DFT results

Ga3PSb2 (Imm2)
functional: GGA-PBE
unit cell volume (12 atoms): 324.8 Å³

K6 Se4 Zn1 (P63mc)
functional: r2SCAN+rVV10
cell volume V (22 atoms): 693.7 Å³

Ag2 In1 La1 (Fm-3m)
functional: HISS
cell volume (16 atoms): 377.0 Å³

Hg1 Mg3 Te4 (P-43m)
functional: r²SCAN
unit cell volume: 273.4 Å³
number of formula units Z: 1

Cs2 Hf1 Li2 O4 (Cmce)
functional: HSE
unit cell volume: 1415 Å³
number of formula units Z: 8

Al5 Pt1 (P-3m1)
functional: r2SCAN+SOC
cell volume: 94.11 Å³
number of formula units Z: 1

AlPO4 (Cmcm)
functional: GGA-PBEsol
conventional cell volume: 233.0 Å³
number of formula units Z: 4

Nb2TcSe (P4/nmm)
functional: r²SCAN
conventional cell volume (8 atoms): 145.0 Å³

FeCoPd (Pmm2)
functional: SevenNet-l3i5 (machine-learned potential)
remark: doubtful: it relaxed to a cell whose proportions differ from the given one's by over 8%
unit cell volume: 78.83 Å³
number of formula units Z: 2

Ca2CdAsSb (Cmc21)
functional: PET-OMAD-S (machine-learned potential)
conventional cell volume (20 atoms): 537.0 Å³

Be1 Co1 Ir2 (P4/mmm)
functional: r²SCAN
volume of the unit cell: 47.24 Å³
number of formula units Z: 1

Gd3 In1 O6 (Ia-3)
functional: r²SCAN
unit cell volume (80 atoms): 1209 Å³
volume per atom: 15.11 Å³

Hg4 Se1 Te3 (P-43m)
functional: DFT-LDA
unit cell volume: 257.3 Å³
number of formula units Z: 1

NaAg2MnCl6 (C2/m)
functional: r2SCAN+U+rVV10
cell volume (Z = 2): 468.4 Å³

NiSi (Cmcm)
functional: r²SCAN
unit cell volume: 90.96 Å³
number of atoms in the cell: 8
volume per atom: 11.37 Å³

Ag1 As1 Se2 (P-1)
functional: GGA-PBEsol
conventional cell volume (24 atoms): 571.2 Å³
volume per atom: 23.80 Å³

Be1 Li2 P2 Zn1 (P4/nmm)
functional: r²SCAN
unit cell volume (Z = 2): 174.1 Å³
volume per atom: 14.51 Å³

Mg2CdZnO4 (P4mm)
functional: r²SCAN
cell volume (8 atoms): 84.84 Å³
volume per atom: 10.61 Å³

Fe1 Li1 O6 Pb2 (C2/c)
functional: r²SCAN
remark: not the ground state
volume of the unit cell (Z = 4): 529.2 Å³

Cu1 Ti4 Zn1 (P4/mmm)
functional: HSE03
unit cell volume: 94.60 Å³
number of atoms in the cell: 6

Ba1 Cu1 F1 Se1 (P4/nmm)
functional: HSE
remark: doubtful: the cell may not be fully relaxed
cell volume (Z = 2): 163.1 Å³

Ba1 Hf1 Te3 (R-3c)
functional: GGA-PBEsol
cell volume (hexagonal axes): 1010 Å³
number of formula units Z: 6

C3 Ta2 V1 (Immm)
functional: MACE-MPA-0 (machine-learned potential)
volume of the unit cell (12 atoms): 126.8 Å³

Cl1 Mn1 S2 Sb1 (Pnma)
functional: r2SCAN+rVV10
unit cell volume: 435.2 Å³
number of formula units Z: 4

4H-GeC
functional: HSE
conventional cell volume (Z = 4): 94.60 Å³

Hf2 N2 Se1 (P-3m1)
functional: vdW-DF2
unit-cell volume: 80.31 Å³
number of atoms in the cell: 5

RbRhS2 (R-3m)
functional: GGA-PBEsol
cell volume (hexagonal axes, 12 atoms): 244.7 Å³

ordered Mg0.75Zn0.25S (C2/m)
functional: PET-OMat-S (machine-learned potential)
conventional cell volume: 281.2 Å³
number of atoms in the cell: 16
volume per atom: 17.57 Å³

In2PSb (P3m1)
functional: r²SCAN
cell volume: 242.5 Å³
number of formula units Z: 2

Au2 O4 Sr1 (I41/a)
functional: HSE
volume of the unit cell: 392.8 Å³
number of formula units Z: 4

Ga2 Se4 Zn1 (Fmm2)
functional: PBE+D3(BJ)
cell volume V: 674.7 Å³
number of formula units Z: 4

Pd8AuSn2 (Immm)
functional: GGA-PBEsol
unit cell volume: 356.7 Å³
number of formula units Z: 2